[r²SCAN] Ti4Nb2Ge3N3 in C2/c: Ge 4p orbital occupancy per atom = 2.9, centroid of the occupied Ge 4p PDOS (E_F = 0) = -3.41 eV, N 2p orbital occupancy per atom = 4.1, centroid of the occupied N 2p PDOS (E_F = 0) = -5.91 eV
[r2SCAN+rVV10] Rh(001) on Si-ended La2SiO5(010) (X1 oxyorthosilicate structure) (remark: this method failed a lab check: a work of adhesion's change between two substrates): interfacial cleavage energy = 1.13 J/m^2, adhesion energy W_ad (capped at twice the metal's surface energy) = 1.13 J/m^2, Young contact angle θ_Y = 129 degrees
[r²SCAN] orthorhombic strontium zincate in Pnma, No. 62 (remark: without LO-TO splitting): highest Γ-point phonon frequency = 651 cm-1
[rVV10] orthorhombic In2Al2NP3 in Pmm2, No. 25, +3% uniaxial strain along [010]: lowest Γ-point phonon frequency excluding acoustic modes (imaginary reported as negative) = 68.67 cm-1
[GGA-PBEsol] orthorhombic PtZn3 in Pmmn, No. 59: average volume per atom = 14 Å³/atom
[r2SCAN+SOC] monoclinic PtGeSe3 in C2/m, No. 12, holes (remark: The undoped crystal's own electrons and holes change the coefficient by 10 μV/K or more up to 10¹⁸ per cm³ at 900 K, and the second set's often at heavier doping and lower temperature too. Those values hang on the gap, and on giving electrons and holes the same relaxation time. r2SCAN usually makes a gap too narrow. HSE06 gives these bands a gap of 1.34 eV): peak thermoelectric power factor per relaxation time at 300 K = 4.2 ×10¹⁰ W/(m K² s), peak thermoelectric power factor per relaxation time at 600 K = 9.5 ×10¹⁰ W/(m K² s), peak thermoelectric power factor per relaxation time at 900 K = 14 ×10¹⁰ W/(m K² s)
[r2SCAN+rVV10 with HSE06 band edges] trigonal BaMg2Bi2 in P-3m1, No. 164, erbium dopant on a barium site (remark: 4f levels left out): (0/+) donor level above the valence band = 1.12 eV, (0/+) donor level below the conduction band = 0.00 eV
[r2SCAN+rVV10] tetragonal Tl2ReOCl5 in I4mm, No. 107: CBM effective mass = 2.30 m₀
[HSE06+SOC] MgZrPt2Sb2 in I-42d, electrons: peak thermoelectric power factor per relaxation time at 300 K = 9.6 ×10¹⁰ W/(m K² s), peak thermoelectric power factor per relaxation time at 600 K = 29 ×10¹⁰ W/(m K² s), peak thermoelectric power factor per relaxation time at 900 K = 46 ×10¹⁰ W/(m K² s)
[r²SCAN] monoclinic SrCa4Si2 in C2/c, No. 15: calculated bandgap energy = 0.0 eV
[r2SCAN+SOC] orthorhombic NbIrGe in Pnma, No. 62, holes (remark: The undoped crystal's own electrons and holes change the coefficient by 10 μV/K or more up to 10²¹ per cm³ at 300 K, up to 10²¹ at 600 K and up to 10²¹ at 900 K, and the second set's often at heavier doping and lower temperature too. Those values, of which some even have their sign reversed, hang on the overlap, and on giving electrons and holes the same relaxation time): thermopower at 300 K for a doping level of 1e+18 cm⁻³ = 1 μV/K, thermopower at 300 K for a doping level of 1e+19 cm⁻³ = 1 μV/K, thermopower at 300 K for a doping level of 1e+20 cm⁻³ = 1 μV/K, thermopower at 300 K for a doping level of 1e+21 cm⁻³ = 1 μV/K
[r²SCAN] rhombohedral Mg4PdAg2Au in R-3m, No. 166: density of states at the Fermi level = 0.26 per eV per atom
[DFT-LDA] rhombohedral PdNiF6 in R-3, No. 148, spins parallel: largest atomic spin magnetic moment = 1.494 Bohr magnetons
[r²SCAN] orthorhombic Y6AlS4 in Cmcm, No. 63: density of states at the Fermi level = 0.49 per eV per atom
[DD-r2SCANH] tetragonal Li4OI2 in I4/mmm, No. 139: calculated bandgap energy = 6.7 eV
[r²SCAN] rhombohedral Mn4Co11Ge5 in R-3m, No. 166: d_NN(Co–Co) = 2.40 angstrom, distance between the nearest cobalt and germanium atoms = 2.41 angstrom, distance between the nearest manganese and cobalt atoms = 2.46 angstrom